{"formula": "Ca2Rh2In3 intermetallic", "sg": "C2/m, monoclinic", "xc": "DFT (r2SCAN)", "Im ε_inter at ħω = 3 eV": 12, "Im ε_inter at ħω = 5 eV": 5.5}
{"formula": "2H-tungsten diselenide", "case": "nearest-neighbor Va_W–Va_W pair", "xc": "hybrid DFT (HSE06)", "remark": "v_W–v_W(-3) may not be converged; shallow levels aren't counted", "lowest stable charge state [e]": -3}
{"formula": "ReSe2Cl12", "sg": "Fdd2, orthorhombic", "xc": "r2SCAN+rVV10 shifted to the HSE06 gap", "long-wavelength refractive index": 2.18, "electronic dielectric constant": 4.74, "n(589 nm)": 2.32, "Δn (long-wavelength limit)": 0.037, "589 nm birefringence": 0.053, "direct-transition absorption onset at α = 1 × 10⁴ cm⁻¹ [eV]": 2.62}
{"formula": "magnesium lead mercury selenide Mg2PbHg4Se7", "sg": "R3m, rhombohedral", "case": "2 GPa", "xc": "hybrid DFT (HSE06)", "computed energy band gap [eV]": 0.76}
{"formula": "magnesium germanium phosphide (MgGeP2)", "sg": "I-42d, tetragonal", "xc": "a thermal average over PBEsol's bands (fitted to HSE06's, with spin-orbit coupling)", "hole conductivity effective mass (HSE06 bands) [m₀]": 0.478}
{"formula": "C2/c Nb2O5(100)/P6_3mc MoN(11-20)", "xc": "r2SCAN+rVV10", "remark": "this method missed its lab check", "out-of-plane ε∞ of the film": 5.81}
{"formula": "cerium beryllium aluminum oxide Ce3Be3Al2O12", "sg": "Ia-3d, cubic", "xc": "DFT (r2SCAN)", "remark": "the crystal is unstable", "−ΔE_rxn with H2O(s) [eV per molecule]": 2.43}
{"formula": "Ca3SbAs", "sg": "Pmmn, orthorhombic", "xc": "r2SCAN+SOC", "remark": "The undoped crystal's own electrons and holes change the coefficient by 10 μV/K or more up to 10¹⁸ per cm³ at 900 K, and the second set's often at heavier doping and lower temperature too. Those values hang on the gap, and on giving electrons and holes the same relaxation time. r2SCAN usually makes a gap too narrow. HSE06 gives these bands a gap of 1.19 eV", "intrinsic σ/τ at 600 K [×10¹⁸ per Ω m s]": 0.00029, "intrinsic σ/τ at 900 K [×10¹⁸ per Ω m s]": 0.014}
{"formula": "lithium strontium tantalum nitride Li3Sr2TaN4", "sg": "Pnnm, orthorhombic", "xc": "DFT (r2SCAN)", "minimum Ta–N interatomic distance [Å]": 1.95, "minimum Li–N interatomic distance [Å]": 2.05, "minimum Sr–N interatomic distance [Å]": 2.60}
{"formula": "CsErP2O7", "sg": "P2_1/c, monoclinic", "xc": "DFT (r2SCAN)", "remark": "4f levels left out", "E above hull [meV atom⁻¹]": 0.0, "D_calc [g/cm^3]": 4.32}
{"formula": "zirconium tin sulfide ZrSn2S6", "sg": "P-31c, trigonal", "xc": "HSEsol", "computed energy band gap [eV]": 1.31}
{"formula": "vanadium oxide V4O5", "sg": "I4/m, tetragonal", "case": "(100) surface", "xc": "DFT (r2SCAN)", "specific surface energy [J m-2]": 1.73}